Formula, Space group, Method, Cell volume (hexagonal axes) [Å³], Number of formula units Z
HgRhF6, #148, HSE06, 362.4, 3